Calculations on Ba₄ZrTi₃O₁₂ (I4mm, no. 107) with r²SCAN yield a unit cell volume of 534.8 Å³ and a number of atoms in the cell of 40.

With PBEsol, we obtain for 2H-silver indium oxide a unit cell volume (8 atoms) of 117.3 Å³.